[r²SCAN+U] triclinic Bi11Co2O20 (space group #1): unit cell volume = 529.0 Å³, number of atoms in the cell = 33
[GGA-PBEsol] BaAuZnIn (space group R3m): volume of the conventional unit cell (hexagonal axes, 12 atoms) = 322.5 Å³
[HSE06+D3] COS (space group R3m): unit-cell volume (hexagonal axes, 9 atoms) = 206.0 Å³
[r²SCAN+U+rVV10] V2OF7 (space group Pc): volume of the conventional unit cell (Z = 2) = 230.0 Å³
[MACE-MPA-0 (machine-learned potential)] tetragonal CoAlCu (space group #107): unit cell volume = 70.91 Å³, number of atoms in the cell = 6, volume per atom = 11.82 Å³
[r²SCAN] orthorhombic Pb3GeSn2 (space group #44): volume of the conventional unit cell = 435.6 Å³, number of atoms in the cell = 12
[GGA-PBEsol] Mg3RhAl3Si2 (space group P-62m): unit-cell volume (Z = 1) = 151.8 Å³
[PET-OMat-S (machine-learned potential)] trigonal Ti3Ta2Cu5 (space group #156): volume of the conventional unit cell (10 atoms) = 150.8 Å³
[GGA-PBEsol] monoclinic Ti3CrN4 (space group #12): unit cell volume (Z = 2) = 144.4 Å³
[r²SCAN] Hg4ZnSeTe4 (space group Cm): volume of the conventional unit cell = 653.8 Å³, number of atoms in the cell = 20
[LDA] cubic Li3Bi (space group Fm-3m): unit-cell volume (Z = 4) = 283.4 Å³
[r²SCAN] monoclinic InGeBi (space group #8): volume of the unit cell = 324.4 Å³, number of atoms in the cell = 12, volume per atom = 27.03 Å³
[HSE] cubic MgPtPdSn (space group #216): volume of the conventional unit cell (16 atoms) = 268.0 Å³, volume per atom = 16.75 Å³
[r²SCAN+rVV10] Y2BiO5 (space group P-1): unit cell volume = 459.2 Å³, number of formula units Z = 4
[r²SCAN] tetragonal Hf3Ru2Cu (space group #123): cell volume = 101.0 Å³, number of formula units Z = 1
[HSE06+D3] alpha-zirconium(II) iodide (space group #11): unit cell volume = 388.8 Å³, number of atoms in the cell = 12, volume per atom = 32.40 Å³